Bi$_{2}$SnTe$_{4}$ in R$\bar{3}$m, No. 166 / HSE06 with spin-orbit coupling / E$_{inv}$ (HSE06, negative for inverted bands) -0.43 eV